DFT results

Mn1 Zn13 [#12] by r²SCAN => bulk resistivity times mean free path along the axis where the product is largest 22.0 ×10⁻¹⁶ Ω m²
Ac2 Ni1 O6 Sc1 [#12] by r2SCAN+U => net spin moment 0.00 μ_B/atom
Al1 B6 O18 Sc1 Sr6 [#148], electron transport by r2SCAN + SOC (remark: The electrons are so heavy that they may hop rather than move in bands, which the calculation assumes) => 900 K Seebeck coefficient when doped to 1e+18 carriers per cubic centimeter -812 uV/K, 900 K Seebeck coefficient when doped to 1e+19 carriers per cubic centimeter -614 uV/K, 900 K Seebeck coefficient when doped to 1e+20 carriers per cubic centimeter -415 uV/K, 900 K Seebeck coefficient when doped to 1e+21 carriers per cubic centimeter -212 uV/K
ZrW4Mo5 [P4/mmm] by HSE (remark: doubtful: it includes the strain energy of another functional's geometry) => formation energy -0.01 eV atom⁻¹
B4 Co5 Ni7 [#1] by GGA-PBEsol => cell volume per atom 9.0 Å3/atom
Br6 Cr1 Mn1 [#12] by r2SCAN+U+rVV10 => manganese site moment 4.15 μ_B, chromium site moment 2.89 μ_B
Co2 Hf2 Ta1 [#71] by r²SCAN => bulk resistivity times mean free path along the axis where the product is largest 12.3 ×10⁻¹⁶ Ω m²
Ge1 Sb3 Th4 [#13], (101̄)-oriented surface by r²SCAN => molecular N₂ adsorption energy (DFT, r2SCAN) -1.18 eV
Ba2 Mn1 O3 [#15] by r2SCAN+U and HSE06 => static εr 18.1
Ca1 La1 Mn1 Nb1 O6 [#7] by r2SCAN+U => main component Vzz of the EFG tensor at Nb 9.93 ×10²¹ V/m², ηQ(Nb) 0.20, magnitude of CQ(Nb) 76.8 MHz, highest Nb NQR frequency 12.8 MHz
Cu4 In6 Y1 [#121] by r²SCAN => formation energy -0.18 eV atom⁻¹
romarchite (SnO), (F_O–Va_Sn) defect complex by HSE => E_bind (positive means attraction) for F_O⁺ + Va_Sn²⁻ -> (F_O-Va_Sn)⁻ 0.85 eV